* InGa2Al2P5 (space group Cm): r2SCAN V/N 21.4 Å³ per atom
* AsPd2 (space group Cmc2_1, orthorhombic): r2SCAN with spin–orbit coupling (remark: The undoped crystal's own electrons and holes change the coefficient by 10 μV/K or more up to 10²¹ per cm³ at 300 K, up to 10²¹ at 600 K and up to 10²¹ at 900 K, and the second set's often at heavier doping and lower temperature too. Those values, of which some even have their sign reversed, hang on the overlap, and on giving electrons and holes the same relaxation time. r2SCAN can close a real gap. HSE06 gives these bands no gap) thermopower S (undoped, a direction, 300 K) -10 μV/K, thermopower S (undoped, a direction, 600 K) -6 μV/K, thermopower S (undoped, a direction, 900 K) -2 μV/K, undoped thermopower at 300 K with ∇T along b -3 μV/K, undoped thermopower at 600 K with ∇T along b 2 μV/K, undoped thermopower at 900 K with ∇T along b 8 μV/K
* La2Rh5Sb2 (space group P4/mmm), 121Sb Mössbauer spectrum: r2SCAN isomer shift at Sb nuclei (InSb standard) 2.00 mm/s, quadrupolar coupling constant at the Sb nucleus -9.17 mm/s, principal EFG component Vzz at the Sb site 20.9 ×10²¹ V/m², Sb quadrupolar asymmetry parameter ηQ 0.00
* F8MnNa2Ti (space group Cmmm, orthorhombic): r2SCAN+U manganese site moment 4.03 μ_B